Simulation summary

We ran r2SCAN+U on the (021) surface plane of BaFe$_{2}$(P$_{2}$O$_{7}$)F$_{2}$ (Pmmn, #59) (O (out of OF) termination above 2 O, F (out of OF) and P) and found that its surface energy is 0.68 J/m2.
When the (110) surface plane of V$_{3}$Sn (Pm$\bar{3}$n, #223) (a half layer of Sn termination above 2 V) is calculated with r2SCAN meta-GGA, the surface energy is 2.13 J/m2.
We ran r2SCAN meta-GGA on the (210) surface of Nb3Si (I-4) (remark: perhaps lowered by a distortion) and found that its surface energy is 2.32 J/m2.
We ran r2SCAN meta-GGA on the (11$\bar{2}$0) surface plane of Nb$_{15}$VMn$_{15}$Be (R3m, #160) (NSP calculation) and found that its surface energy is 2.85 J/m2.
When the (211) surface of K2ZnO2 (Ibam) is calculated with r2SCAN meta-GGA, the surface energy is 0.48 J/m2.
We ran r2SCAN meta-GGA on the (110) surface plane of HfFe$_{2}$Si$_{2}$ (Pbcm, #57) and found that its surface energy is 2.10 J/m2.
We ran r2SCAN+rVV10 on the (-111) surface of P (P-1) and found that its surface energy is 0.14 J/m2.
We ran r2SCAN meta-GGA on the (100) surface of V10Mn (C2/m) (20.6 Å film) and found that its surface energy is 3.00 J/m2.
We ran r2SCAN meta-GGA on the (01$\bar{1}$2) surface plane of La$_{2}$Cr$_{2}$Co$_{12}$Si$_{3}$ (R$\bar{3}$m, #166) and found that its surface energy is 1.46 J/m2.
We ran r2SCAN meta-GGA on the (010) surface plane of Sc$_{3}$WRe$_{5}$ (Imma, #74) and found that its surface energy is 2.88 J/m2.
We ran r2SCAN meta-GGA on the (0001) surface plane of Li$_{2}$Cu$_{3}$Ga (R$\bar{3}$m, #166) and found that its surface energy is 1.20 J/m2.
When the (0001) surface of TiNbS4 (P63/mmc) is calculated with r2SCAN+rVV10, the surface energy is 0.19 J/m2.
We ran r2SCAN meta-GGA on the (011) surface plane of BaCu$_{3}$Se$_{3}$ (Immm, #71) and found that its surface energy is 0.32 J/m2.
When the (31-2) surface of NbI3Cl (C2/m) is calculated with r2SCAN+rVV10 (remark: perhaps lowered by a distortion), the surface energy is 0.24 J/m2.
When the (311) surface plane of YRh$_{2}$Si (Fm$\bar{3}$m, #225) is calculated with r2SCAN meta-GGA (remark: perhaps lowered by a distortion), the surface energy is 0.99 J/m2.
We ran r2SCAN meta-GGA on the (101) surface plane of ordered Ta$_{0.5}$Nb$_{0.5}$CuAl (Amm2, #38) and found that its surface energy is 2.43 J/m2.
We ran MEAM (force field) on the (110) surface plane of CoPt (P4/nmm, #129) (7.6 Å thick film) and found that its surface energy is 2.23 J/m2.
When the (021) surface plane of Mg$_{2}$PdF$_{8}$ (C2/m, #12) (F termination above MgF$_{2}$) is calculated with r2SCAN meta-GGA, the surface energy is 0.45 J/m2.
We ran r2SCAN meta-GGA on the (100) surface plane of Nd$_{3}$NSe$_{3}$ (Pnma, #62) and found that its surface energy is 0.37 J/m2.
When the (150) surface plane of HfTi$_{2}$Nb$_{3}$ (Cmmm, #65) is calculated with DFT (PBEsol), the surface energy is 2.12 J/m2.
We ran r2SCAN+rVV10 on the (110) surface of HgBiAs (C2/m) and found that its surface energy is 0.49 J/m2.
We ran r2SCAN meta-GGA on the (20-21) surface of 4H-BaRhO3 (P63/mmc) and found that its surface energy is 1.03 J/m2.
When the (210) surface plane of CsXeF$_{5}$ (Pnma, #62) is calculated with r2SCAN+rVV10, the surface energy is 0.23 J/m2.
When the (010) surface plane of CoPSe (Pbca, #61) (Se termination above CoP) is calculated with r2SCAN meta-GGA, the surface energy is 1.09 J/m2.